Calculated properties

- stibnite S3Sb2: r2SCAN+D3(BJ) unit cell volume (20 atoms) 489.5 Å³, volume per atom 24.47 Å³
- FO4PV in P-1, #2: r2SCAN+U unit cell volume 154.0 Å³, number of formula units Z 2
- Tb6Co2Ga in Immm: r²SCAN unit cell volume 876.2 Å³, number of atoms in the cell 36
- PtS2 in P-3m1, #164: DFT-LDA unit cell volume 49.43 Å³, number of formula units Z 1, volume per atom 16.48 Å³
- Au2Lu in I4/mmm, #139: GGA-PBEsol unit cell volume (Z = 2) 115.7 Å³
- α-Ti: GGA-PBEsol unit cell volume (2 atoms) 33.56 Å³
- Cu5NbO4 in P1, #1: r²SCAN unit cell volume (80 atoms) 1026 Å³
- rhombohedral AlO3Pr: PET-OMat-S (machine-learned potential) unit cell volume (hexagonal axes, Z = 6) 329.6 Å³
- InN2Sc in P4/mmm, #123: DFT-LDA unit cell volume 46.77 Å³, number of formula units Z 1, volume per atom 11.69 Å³
- AlBa2NbO6 in R-3m, #166: r²SCAN unit cell volume (hexagonal axes) 806.4 Å³, number of formula units Z 6
- N3P5Sn4 in R3, #146: OFR2 unit cell volume (hexagonal axes, Z = 3) 607.5 Å³
- AuZn in P63/mmc, #194: PET-OMat-S (machine-learned potential) unit cell volume 77.00 Å³, number of atoms in the cell 4